Calculated properties

Within HSE06 hybrid DFT, BiAuOSe (P21) is found to have a theoretical Eg of 1.85 eV.
Ta4AuGaC2 (P-6m2, No. 187) was studied in r2SCAN meta-GGA, where its average atomic basin volume of tantalum from Bader analysis equals 13.3 Å^3, its average atomic basin volume of gold from Bader analysis equals 21.9 Å^3, its average atomic basin volume of gallium from Bader analysis equals 18.7 Å^3 and its average atomic basin volume of carbon from Bader analysis equals 11.0 Å^3.
Within r2SCAN meta-GGA, CrMnCoGa (F-43m, No. 216) is found to have a μ_0M_s of 0.25 T and a spin polarization at the Fermi level of 62 %.
Within HSE06 hybrid DFT, Fe3OF5 (Pm, No. 6) is found to have a theoretical Eg of 1.03 eV.
RhIrCuSi (F-43m, No. 216) was studied in r2SCAN meta-GGA, where its intensity reflection coefficient at 450 nm equals 49 %, its intensity reflection coefficient at 550 nm equals 53 %, its intensity reflection coefficient at 633 nm equals 55 % and its intensity reflection coefficient at 650 nm equals 55 %.
Within HLE17, Ca2Rh2SiGeN2 (P21/m) (2 + 2 superlattice) is found to have a DOS within ~0.4 eV of EF of 0.212 states/eV per atom.
Within r2SCAN meta-GGA, Co2TiSn (P63/mmc, No. 194) is found to have a shortest Co–Co bond length of 2.26 angstrom, a nearest-neighbour Co–Ti distance of 2.55 angstrom and a nearest-neighbour Co–Sn distance of 2.62 angstrom.
Within r2SCAN+rVV10, Sr2LaIr (Amm2, No. 38) is found to have a DOS at the Fermi level of 0.51 per eV per atom.
Within r2SCAN meta-GGA, HfNbMn (I4mm, No. 107) is found to have a PDOS(EF) of hafnium 5d orbitals per eV per atom of Hf of 0.62, a PDOS(EF) of niobium 4d orbitals per eV per atom of Nb of 0.68 and a PDOS(EF) of manganese 3d orbitals per eV per atom of Mn of 0.77.
Within MS-PBEl, La4Pt3Au (Pmm2, No. 25) is found to have a DOS within ~0.4 eV of EF of 0.755 states/eV per atom.
Within HISS, TiNiCuSi2 (I-4m2, No. 119) (at the lattice parameters of ZrNiCuSi2) is found to have a lowest optical phonon frequency at Γ (imaginary shown as negative) of 139.4 1/cm.
Within r2SCAN meta-GGA, BaNi9P5 (P63/mmc, No. 194) is found to have a ΔEf of -0.72 eV/atom.
PtSnGe (F-43m, No. 216) was studied in r2SCAN meta-GGA, where its nearest-neighbour Pt–Ge distance equals 2.71 angstrom and its nearest-neighbour Pt–Sn distance equals 2.71 angstrom.
rhombohedral Ga2O3(01-12) on hexagonal GaN(11-20) was studied in r2SCAN+rVV10, where its W_sep equals 3.06 J/m², its minimum interfacial distance equals 1.90 angstrom and its interfacial dipole equals -0.145 eV.
Within r2SCAN meta-GGA, dilute-limit Ru incorporation in fcc silver (remark: it replaces Ag) is found to have a heat of solution with respect to the pure elemental solute of 1.91 eV, a solution enthalpy at the solid solubility limit of 1.91 eV, a change in volume on solute incorporation of -2.8 Å³ per solute atom, an impurity moment μ_imp of 1.6 μB and a strongest solute–vacancy binding energy among neighboring sites of -0.13 eV.
A nearest-neighbor Mg_Hf–Si_Hf pair in ordered Hf0.5Zr0.5O2 (Pc, No. 7) (chemically ordered alloy) was studied in HSE06 hybrid DFT (remark: some electrons of Mg_Hf–Si_Hf(-4) may be the host's own; Mg_Hf–Si_Hf(-4) may not be converged; some electrons of Si_Hf(-2) may be the host's own), where its pairing energy (isolated defects minus complex) for EF at the CBM equals -0.05 eV.
monoclinic Nb2O5(111) on rhombohedral YOF(0001) was studied in r2SCAN+rVV10, where its W_sep equals 0.959 J/m², its minimum interfacial distance equals 2.09 angstrom and its interfacial dipole equals 0.520 eV.
Within r2SCAN meta-GGA, Zr2PbC MAX phase is found to have a shear modulus of 77 GPa and a Young's modulus E of 191 GPa.
Within r2SCAN+U+rVV10, NaLiCoBr4 (I-4, No. 82) is found to have a μ_0M_s of 0.17 T.
Within r2SCAN+rVV10, CuMnTeSe (R3m, No. 160) is found to have a largest sphere-integrated spin magnetisation of 4.14 μB.
Sb on Sn's site in antifluorite Mg2Sn (Fm-3m) was studied in HSE06 hybrid DFT (remark: further charges may be stable), where its (0/+) level relative to the valence band maximum equals 0.20 eV and its (0/+) level's depth below the conduction band minimum equals 0.00 eV.
Within r2SCAN meta-GGA, Na4ScSbO6 (C2, No. 5) (300 K) is found to have a κL along a of 6.2 W/(m·K), a lattice thermal conductivity along the b axis of 5.3 W/(m·K) and a c-axis lattice thermal conductivity of 4.5 W/(m·K).
ZrTi2W (P4/mmm, No. 123) was studied in r2SCAN meta-GGA, where its hyperbolic spectral bandwidth Δ(ħω) equals 0.00 eV and its average interband contribution to Im(ε) in the 800–2500 nm range equals 39.
BaNi2(PO4)2 (R-3, No. 148) was studied in r2SCAN+U, where its Ba-site Vzz equals 11.8 ×10²¹ V/m², its ηQ(Ba) equals 0.00, its abs(CQ) for Ba equals 67.2 MHz, its max. NQR freq. (Ba) equals 33.6 MHz, its Ni-site Vzz equals 0.22 ×10²¹ V/m² and its ηQ(Ni) equals 0.00.
Within r2SCAN+U, CdCrF6 (R-3) is found to have a VBM offset between the two spin channels of 1.28 eV and an opposite-spin conduction band edge above the CBM of 1.54 eV.
Within r2SCAN meta-GGA, the (0 1 0) facet of CuTi(PO4)2 (P21/m, No. 11) (top layer O, then O and CuTiP2O4) is found to have a theoretical surface bandgap Eg of 1.63 eV.
Nb2TaW6 (C2/m) was studied in DFT (PBEsol), where its ΔEf equals -0.07 eV/atom.
Within r2SCAN meta-GGA, Sc8Al2Sn (C2/m, No. 12) is found to have a largest sphere-integrated spin magnetisation of 0.16 μB.
Within r2SCAN+rVV10, Rb6SrCl8 (Fm-3m) is found to have a me* of 0.47 m0.
Within r2SCAN meta-GGA, Zr5VFe4 (P4/mmm, No. 123) is found to have a ΔEf of -0.03 eV/atom.
Within DFT (PBEsol), BaCaW2O8 (I-4) is found to have a ΔEf of -2.67 eV/atom.
Within DFT (PBEsol), Rb2NaAgTiSe4 (C222, No. 21) (pressurized to 8 GPa) (remark: without LO-TO splitting) is found to have a highest Γ-point phonon frequency of 373 1/cm.